According to r²SCAN, tetragonal HfPtCu (I4mm, tetragonal) has a cell volume (Z = 2) of 96.60 Å³.
According to PET-MAD-S 1.6 (machine-learned potential), orthorhombic MoGa (Cmcm, orthorhombic) has a unit cell volume (Z = 4) of 119.2 Å³.
According to PBEsol, orthorhombic CdPt<sub>3</sub>O<sub>6</sub> (Cmmm, orthorhombic) has a cell volume of 233.6 Å³ and a number of atoms in the cell of 20.
At the PBE level, Co₄PrP₁₂ (#204) shows a unit cell volume of 478.7 Å³ and a number of atoms in the cell of 34.
At the r²SCAN level, cubic W<sub>2</sub>VMo (Fm-3m, cubic) shows a volume of the unit cell (Z = 4) of 241.8 Å³.
At the PBEsol level, trigonal In<sub>2</sub>GaSb<sub>3</sub> (P3m1, trigonal) shows a unit-cell volume (Z = 1) of 195.6 Å³.
According to r²SCAN+U, monoclinic CmV(PO<sub>4</sub>)<sub>2</sub> (C2, monoclinic) has a unit cell volume of 292.8 Å³ and a number of atoms in the cell of 24.
At the PET-OMat-S+D3(BJ) (machine-learned potential) level, Mo4SSe7 (P3m1) shows a unit cell volume of 233.5 Å³ and a number of formula units Z of 1.
At the vdW-DF3-opt2 level, CeRh3 (Pm-3m) shows a unit cell volume (Z = 1) of 65.48 Å³.
According to PBEsol, monoclinic Au<sub>4</sub>GeBi<sub>2</sub> (P2<sub>1</sub>/m, monoclinic) has a unit cell volume of 307.5 Å³ and a number of atoms in the cell of 14.
At the r²SCAN+U level, Ba5Y8Ni4O21 (I4/m) shows a unit cell volume (Z = 2) of 1070 Å³ and a volume per atom of 14.08 Å³.
According to SevenNet-0 (machine-learned potential), monoclinic In<sub>2</sub>Ga<sub>2</sub>As<sub>3</sub>Sb (Cm, monoclinic) has a volume of the unit cell of 452.2 Å³ and a number of formula units Z of 2.
At the r²SCAN+rVV10 level, RbCu2Si (P63/mmc) shows a unit cell volume of 180.0 Å³ and a number of atoms in the cell of 8.
According to HSE06, orthorhombic chromium(II) sulfide (CrS) (Pbcm, orthorhombic) has a volume of the unit cell (8 atoms) of 135.2 Å³ and a volume per atom of 16.90 Å³.
According to PBEsol, rhombohedral Li<sub>2</sub>Hg<sub>2</sub>PSb (R3m, rhombohedral) has a unit cell volume (hexagonal axes) of 385.3 Å³ and a number of formula units Z of 3.
At the PBE level, monoclinic MoCr<sub>3</sub>O<sub>8</sub> (Pm, monoclinic) shows a volume of the conventional unit cell (Z = 1) of 134.2 Å³ and a volume per atom of 11.18 Å³.